orthorhombic BaSi2(100) surface, outermost layer Ba, subsurface Si; r2SCAN meta-GGA; direction-averaged surface stress (tensile positive) 0.6 N/m